Simulation summary

Q: What does r²SCAN+rVV10 give for RbGdMnSe3 [Cmcm]?
A: The mean electron mass is 3.70 m_e.

Task: estimate the DFT (LDA) result for rhombohedral Te3Se5O18 [R3].
Answer: mean electron mass 3.78 m_e

Task: estimate the rVV10 result for triclinic C16H11BrO [P1] (remark: doubtful).
Answer: mean electron mass 5.76 m_e

Q: What does r²SCAN+rVV10 give for Mg2SBr2 [P-3m1]?
A: The mean electron mass is 0.47 m_e.